Computed values

PbIrRbH₆ (P3m1); r2SCAN; shortest Ir–H distance: 1.66 Å; shortest Pb–H distance: 2.45 Å; shortest Rb–H distance: 2.84 Å
CdRb₄Br₆ (R3̄c); r²SCAN+rVV10; shortest Cd–Br distance: 2.81 Å; shortest Rb–Br distance: 3.34 Å
RhMg₃Ca (P2₁/m); r2SCAN; shortest Mg–Rh distance: 2.63 Å; shortest Ca–Rh distance: 2.93 Å
NpYb₂O₆ (P4₂/mnm); r2SCAN; shortest Np–O distance: 2.07 Å; shortest Yb–O distance: 2.22 Å
V₄Ag₂SrO₁₂ (P4/nbm); r2SCAN; shortest V–O distance: 1.66 Å; shortest Ag–O distance: 2.37 Å; shortest Sr–O distance: 2.57 Å
Ca(HSeO₄)₂·H₂O (P2₁/c); r²SCAN+rVV10; shortest H–O distance: 0.98 Å; shortest Se–O distance: 1.61 Å; shortest Ca–O distance: 2.33 Å
Sr2InNbO6 (Fm-3m); r2SCAN; shortest Nb–O distance: 1.97 Å; shortest In–O distance: 2.12 Å; shortest Sr–O distance: 2.89 Å
C₂₂H₂₄N₄O₄Zn (P1̄); r²SCAN+rVV10; shortest H–C distance: 1.08 Å; shortest C–O distance: 1.27 Å; shortest N–C distance: 1.29 Å; dNN(C–C): 1.38 Å; shortest Zn–O distance: 2.04 Å
Rh₅Hf₄Y (P4/mmm); r2SCAN; shortest Hf–Rh distance: 2.71 Å; shortest Y–Rh distance: 3.12 Å
SnAl₇Sr₂ (P4̄m2); r2SCAN; dNN(Al–Al): 2.60 Å; shortest Al–Sn distance: 2.75 Å; shortest Sr–Al distance: 3.49 Å
MoWO₄ (Cmmm); r²SCAN+U; shortest W–O distance: 1.91 Å; shortest Mo–O distance: 2.11 Å
C14H28Co3N6O20P4 (P-1); r²SCAN+rVV10; shortest Co–O distance: 2.00 Å